| Crystal | Space group | Method | Result |
|---|---|---|---|
| NSF3 | P63mc, #186 | r2SCAN+D4 | volume of the conventional unit cell 165.3 Å³; number of atoms in the cell 10; volume per atom 16.53 Å³ |
| CsRbPb2Br6 | Pmn21, #31 | DFT (PBEsol) | conventional cell volume 713.4 Å³; number of formula units Z 2 |
| SnGeO4 | Cmmm, #65 | r2SCAN+rVV10 | unit cell volume (12 atoms) 127.8 Å³ |
| Ti2CuZn6 | Cmmm | r2SCAN meta-GGA | volume of the conventional unit cell (18 atoms) 262.8 Å³ |
| TiWO4 | C2/m, #12 | r2SCAN meta-GGA | conventional cell volume (Z = 4) 256.8 Å³; volume per atom 10.70 Å³ |
| SrAuIn | Pnma, #62 | MACE-MPA-0 (machine-learned potential) | unit cell volume 324.8 Å³; number of formula units Z 4 |
| HfMnAl | Amm2, #38 | DFT (PBE) | unit cell volume (Z = 8) 382.6 Å³; volume per atom 15.94 Å³ |
| LaCuOTe | P4/nmm | HSEsol | cell volume 158.7 Å³; number of formula units Z 2 |
| InGa2AlSb3As | Amm2, #38 | PET-MAD-S 1.6 (machine-learned potential) | cell volume 463.0 Å³; number of formula units Z 2; volume per atom 28.94 Å³ |
| Zr3TiSe8 | Cmmm | BEEF-vdW | conventional cell volume 633.0 Å³; number of formula units Z 2; volume per atom 26.37 Å³ |
| Zr3Cr2Ga3 | P63/mcm | DFT (PBEsol) | cell volume (16 atoms) 266.9 Å³ |
| SrLaFeReO6 | P4/mmm, #123 | r2SCAN+U | unit-cell volume (Z = 2) 248.8 Å³; volume per atom 12.44 Å³ |
| Nb2In | I4/mmm, #139 | MS-PBEl | unit cell volume 115.2 Å³; number of atoms in the cell 6; volume per atom 19.21 Å³ |
| Co2PbBi3 | Pnnm, #58 | DFT (PBE) | volume of the unit cell (24 atoms) 574.1 Å³; volume per atom 23.92 Å³ |
| Cu3AgO2 | R-3m, #166 | DFT (PBE) | unit cell volume (hexagonal axes, 18 atoms) 265.4 Å³; volume per atom 14.74 Å³ |
| HfWSi | P4/nmm | DFT (PBEsol) | unit-cell volume (6 atoms) 99.33 Å³; volume per atom 16.55 Å³ |